DFT results

At the r2SCAN+rVV10 level, NbSe2 (P-6m2) shows a monolayer electron affinity of 5.52 eV, a single-layer total magnetization of 1 μB per formula unit, a monolayer thickness between outermost atomic centers of 3.35 Å, a layer strain upon isolation from the bulk of 0.0 %, a basal spacing of the crystal of 7.04 Å and a d_min (interlayer, atom to atom) of 3.70 Å.
According to r2SCAN+rVV10, monoclinic Hg2Sn3S8 (C2/m, monoclinic) has a monolayer electron affinity of 4.70 eV, a monolayer thickness between outermost atomic centers of 3.15 Å, a basal spacing of the crystal of 6.08 Å and a d_min (interlayer, atom to atom) of 3.01 Å.
At the r2SCAN+rVV10 level, Bi3SbTe6 (R-3m) shows a monolayer electron affinity of 4.31 eV, a monolayer thickness between outermost atomic centers of 7.57 Å, a layer strain upon isolation from the bulk of -0.5 %, a basal spacing of the crystal of 10.44 Å and a d_min (interlayer, atom to atom) of 3.88 Å.